DFT results

According to HSE06 hybrid DFT, monoclinic BiAsO₃ [P2₁/c, No. 14] has a calculated layer band gap of 4.80 eV.
At the HSE06 hybrid DFT level, Ba(PF6)2 [P-4m2] shows a calculated layer band gap of 10.25 eV.
At the HSE06 hybrid DFT level, rhombohedral boron monosulfide [R3̄m, No. 166] shows a calculated layer band gap of 3.98 eV.